Calculations on In4NP2Sb (space group Pmm2, No. 25) with PET-MAD-S 1.6 (machine-learned potential) yield a unit cell volume (Z = 1) of 197.5 Å³.

With r2SCAN+U+rVV10, we obtain for TiW2O7 (space group P1) a unit cell volume (Z = 6) of 783.6 Å³ and a volume per atom of 13.06 Å³.

With r2SCAN meta-GGA, we obtain for LaAs5 (space group P2_1/m, No. 11) a unit cell volume of 292.6 Å³ and a number of atoms in the cell of 12.

Calculations on Ga2NAs (space group R3m, No. 160) with GGA-PBE yield a unit cell volume (hexagonal axes) of 426.0 Å³, a number of formula units Z of 6 and a volume per atom of 17.75 Å³.

With r2SCAN meta-GGA, we obtain for La4ScN4 (space group I4/m, No. 87) a unit cell volume of 346.9 Å³, a number of atoms in the cell of 18 and a volume per atom of 19.27 Å³.

With GFN1-xTB (tight binding), we obtain for ordered In0.25Al0.75P (space group R3m, No. 160) a unit cell volume (hexagonal axes, 24 atoms) of 545.1 Å³.

With PET-OMat-S (machine-learned potential), we obtain for InGa2AlP4 (space group Pm) a unit cell volume of 177.6 Å³ and a number of atoms in the cell of 8.

With r2SCAN meta-GGA, we obtain for potassium dicyanamide (space group R3, No. 146) a unit cell volume (hexagonal axes, 36 atoms) of 471.6 Å³.